Calculated properties

| Compound | Symmetry | Method | Result |
|---|---|---|---|
| TlO(NO3) | Pcca | r²SCAN+rVV10 | unit-cell volume 276.5 Å³; number of atoms in the cell 24 |
| L-Mg$_{2}$NF | - | r2SCAN | unit-cell volume (Z = 4) 174.2 Å³ |
| Sc$_{5}$PdGa$_{4}$ | P4/mmm, #123 | PBEsol | unit-cell volume (Z = 1) 180.2 Å³ |
| LiCu$_{2}$Si | Fm-3m, #225 | MACE-MPA-0 (machine-learned potential) | unit-cell volume (16 atoms) 191.0 Å³; volume per atom 11.94 Å³ |